Calculated properties

Crystal; Symmetry; Theory; Remark; E_form [eV/atom]; observed
ordered Cd0.2Mg0.8O; #82; DFT (PBEsol); -; -2.3; -
LiBrF6; R-3m; SevenNet-l3i5 (machine-learned potential); -; -1.3; -
Zr2AlC MAX phase; -; HSE06 hybrid DFT; -; -0.8; -
NbWRhAl; #99; LAK; doubtful: it includes the strain energy of another functional's geometry; -0.3; -
YIr3B2; #191; r2SCAN meta-GGA; -; -0.8; -
Na3Cd2PdO6; C2/m; r2SCAN meta-GGA; -; -1.2; -
KAg2AsSe4; #23; r2SCAN+rVV10; -; -0.4; -
C2H10BGa; P212121; r2SCAN+rVV10; -; -0.1; -
CaCu2O3; #51; r2SCAN+U; -; -1.6; -
MnCo2NiN; #123; r2SCAN meta-GGA; -; -0.1; -
FeCu5Au6; Immm; r2SCAN meta-GGA; -; 0.0; -
Nb2FeC; #166; DFT (PBEsol); -; -0.2; -
WTi3Si2Ge2; #47; MS1; doubtful: it includes the strain energy of another functional's geometry; -0.3; -
Li9NS3; Pm-3m; r2SCAN meta-GGA; -; -1.2; -
K2NaInF6; #225; r2SCAN meta-GGA; -; -3.0; -
TaI3Br; C2/m; SevenNet-0+D3(BJ) (machine-learned potential); -; -0.9; -
ordered In0.5Al3.5NP3; #25; r2SCAN meta-GGA; -; -0.6; -
CsEuP4O12; P21/c; r2SCAN meta-GGA; -; -2.6; -
Ta4C3P; #166; PET-OMat-S (machine-learned potential); -; -0.6; -
Mg3SSeTe; #8; DFT (PBEsol); -; -1.1; -
ZrNiCuSi2; #119; HSE06 hybrid DFT; -; -0.7; -
LaMg2NbN4; #31; r2SCAN meta-GGA; -; -1.3; -
Hf2ScRu4In; #10; r2SCAN+SOC; doubtful: it includes the strain energy of another functional's geometry; -0.7; -
CIN; #129; DFT-LDA; -; 0.5; CIN (R3m): formation enthalpy 166.2 kJ/mol (298 K)
Ca3Ag11; #71; r2SCAN meta-GGA; -; -0.2; -
TaNb2Cr4Mo; #47; optB86b-vdW; doubtful: it includes the strain energy of another functional's geometry; 0.1; -
HfTiP; P-62m; r2SCAN meta-GGA; -; -1.2; -
YInGaAlN4; #6; DFT (PBEsol); -; -0.8; -
W2Ge3; #139; DFT (PBEsol); -; 0.1; -
ordered KCd0.5Zn0.5P; #25; r2SCAN+rVV10; -; -0.5; -
Y3CuGa12; #123; r2SCAN meta-GGA; -; -0.4; -
zinc pyroarsenate (Zn2As2O7); #12; r2SCAN+rVV10; -; -1.5; -